Crystal & Space group & Theory & Mean Rb Bader volume [Å³] & Mean Sb Bader volume [Å³] & Mean O Bader volume [Å³] & Mean Se Bader volume [Å³] \\
\hline
RbSbOSe & Cc, #9 & r2SCAN+rVV10 & 28.4 & 25.8 & 17.3 & 41.2 \\